Computed values

rock salt ScS
functional: DFT (r2SCAN)
logarithmic average phonon frequency ω_log in r2SCAN: 16.0 meV
intrinsic London penetration depth calculated with r²SCAN: 40 nm
ξ_clean (r²SCAN): 62 nm
relative spread of the superconducting gap Δ_k across the Fermi surface in r2SCAN: 54 %
r2SCAN product λ⟨ω²⟩ of EPC constant and mean square phonon frequency: 327 meV²